DFT results

tetragonal ZnMnTe2 (zinc manganese telluride) (space group P-4m2), evaluated at temperature T = 300 K | r²SCAN+rVV10 | median phonon MFP for thermal transport 210 nm | median speed of heat-carrying phonons 1.8 km s⁻¹ | median lifetime of heat-carrying phonons 110 ps
Ca6GeO8 (space group Fm-3m), at 600 K | DFT (r2SCAN) | median phonon MFP for thermal transport 22 nm | median speed of heat-carrying phonons 4.3 km s⁻¹ | median lifetime of heat-carrying phonons 4.7 ps
orthorhombic NdGaO3, evaluated at temperature T = 300 K | DFT (r2SCAN) | median phonon MFP for thermal transport 48 nm | median speed of heat-carrying phonons 3.0 km s⁻¹ | median lifetime of heat-carrying phonons 15 ps
rhombohedral La2OSeF2 (space group R-3m), evaluated at temperature T = 300 K | DFT (r2SCAN) | median phonon MFP for thermal transport 17 nm | median speed of heat-carrying phonons 2.4 km s⁻¹ | median lifetime of heat-carrying phonons 7.4 ps
Se2S (space group P21), at 300 K | r²SCAN+rVV10 | median phonon MFP for thermal transport 10 nm | median speed of heat-carrying phonons 1.6 km s⁻¹ | median lifetime of heat-carrying phonons 5.2 ps
orthorhombic LuMnO3 (lutetium manganese oxide) (space group Pnma), evaluated at temperature T = 600 K | r²SCAN+U | median phonon MFP for thermal transport 6.4 nm | median speed of heat-carrying phonons 2.6 km s⁻¹ | median lifetime of heat-carrying phonons 2.7 ps
SnGeS2 (space group Pmc21), at 600 K | r²SCAN+rVV10 | median phonon MFP for thermal transport 6.7 nm | median speed of heat-carrying phonons 1.7 km s⁻¹ | median lifetime of heat-carrying phonons 3.8 ps
rhombohedral RbPrS2 (rubidium praseodymium sulfide) (space group R-3m), evaluated at temperature T = 300 K | r²SCAN+rVV10 | median phonon MFP for thermal transport 24 nm | median speed of heat-carrying phonons 2.1 km s⁻¹ | median lifetime of heat-carrying phonons 11 ps
cubic Y2Ni2O7 (yttrium nickel oxide) (space group Fd-3m), evaluated at temperature T = 300 K | r²SCAN+U | median phonon MFP for thermal transport 84 nm | median speed of heat-carrying phonons 4.1 km s⁻¹ | median lifetime of heat-carrying phonons 19 ps
rhombohedral YZnAsO (space group R-3m), evaluated at temperature T = 300 K | DFT (r2SCAN) | median phonon MFP for thermal transport 45 nm | median speed of heat-carrying phonons 2.8 km s⁻¹ | median lifetime of heat-carrying phonons 15 ps
SrCu(SeO3)2 (space group C2/c), at 300 K | DFT (r2SCAN) | median phonon MFP for thermal transport 15 nm | median speed of heat-carrying phonons 2.0 km s⁻¹ | median lifetime of heat-carrying phonons 7.1 ps
monoclinic Ba3Co2RuO9 (barium cobalt ruthenium oxide) (space group Cm), evaluated at temperature T = 600 K | r²SCAN+U | median phonon MFP for thermal transport 11 nm | median speed of heat-carrying phonons 2.7 km s⁻¹ | median lifetime of heat-carrying phonons 4.6 ps
orthorhombic LiNdP4N8 (space group Pnma), evaluated at temperature T = 300 K | DFT (r2SCAN) | median phonon MFP for thermal transport 92 nm | median speed of heat-carrying phonons 3.9 km s⁻¹ | median lifetime of heat-carrying phonons 23 ps
monoclinic AuGaS2 (gold gallium sulfide) (space group Cc), evaluated at temperature T = 300 K | DFT (r2SCAN) | median phonon MFP for thermal transport 70 nm | median speed of heat-carrying phonons 1.6 km s⁻¹ | median lifetime of heat-carrying phonons 35 ps
kyanite (Al2SiO5), evaluated at temperature T = 300 K | DFT (r2SCAN) | median phonon MFP for thermal transport 86 nm | median speed of heat-carrying phonons 5.9 km s⁻¹ | median lifetime of heat-carrying phonons 14 ps
Ga8As7P (space group F-43m), at 300 K | DFT (r2SCAN) | median phonon MFP for thermal transport 320 nm | median speed of heat-carrying phonons 2.6 km s⁻¹ | median lifetime of heat-carrying phonons 110 ps
monoclinic Sr2Bi2O2S3 (space group C2/m), evaluated at temperature T = 300 K | DFT (r2SCAN) | median phonon MFP for thermal transport 6.7 nm | median speed of heat-carrying phonons 1.8 km s⁻¹ | median lifetime of heat-carrying phonons 4.6 ps
triclinic BaSi7P10 (space group P1), evaluated at temperature T = 300 K | DFT (r2SCAN) | median phonon MFP for thermal transport 88 nm | median speed of heat-carrying phonons 3.2 km s⁻¹ | median lifetime of heat-carrying phonons 25 ps
orthorhombic Hf5Ge4 (hafnium germanide) (space group Pnma), evaluated at temperature T = 300 K | DFT (r2SCAN) | median phonon MFP for thermal transport 56 nm | median speed of heat-carrying phonons 2.5 km s⁻¹ | median lifetime of heat-carrying phonons 20 ps
Nb2O3 (space group C2/c), at 300 K | DFT (r2SCAN) | median phonon MFP for thermal transport 80 nm | median speed of heat-carrying phonons 3.9 km s⁻¹ | median lifetime of heat-carrying phonons 17 ps
orthorhombic Be2PN3 (space group Cmc21), evaluated at temperature T = 600 K | DFT (r2SCAN) | median phonon MFP for thermal transport 36 nm | median speed of heat-carrying phonons 6.7 km s⁻¹ | median lifetime of heat-carrying phonons 5.0 ps
monoclinic La4FeOS6 (space group Cm), evaluated at temperature T = 600 K | DFT (r2SCAN) | median phonon MFP for thermal transport 3.7 nm | median speed of heat-carrying phonons 1.7 km s⁻¹ | median lifetime of heat-carrying phonons 2.2 ps
tetragonal Cs2MnF5 (cesium manganese fluoride) (space group P4/mmm), evaluated at temperature T = 300 K | r²SCAN+U | median phonon MFP for thermal transport 4.0 nm | median speed of heat-carrying phonons 1.7 km s⁻¹ | median lifetime of heat-carrying phonons 3.1 ps
monoclinic HoTaO4 (holmium tantalum oxide) (space group P2/c), evaluated at temperature T = 600 K | DFT (r2SCAN) | median phonon MFP for thermal transport 11 nm | median speed of heat-carrying phonons 2.7 km s⁻¹ | median lifetime of heat-carrying phonons 3.8 ps